Computed values

With r2SCAN+D3(BJ)-ATM, we obtain for CH4N2S (space group Pmc21) a unit cell volume of 341.9 Å³ and a number of formula units Z of 4. Calculations on ArCCr2F2 (space group #164) with r2SCAN+rVV10 yield a cell volume V of 79.68 Å³ and a number of atoms in the cell of 6. With r²SCAN, we obtain for PdSn4 (space group #68) a unit cell volume of 482.8 Å³ and a number of atoms in the cell of 20. With r2SCAN+D4, we obtain for B21CdN21 (space group #174) a conventional cell volume of 507.8 Å³ and a number of formula units Z of 1.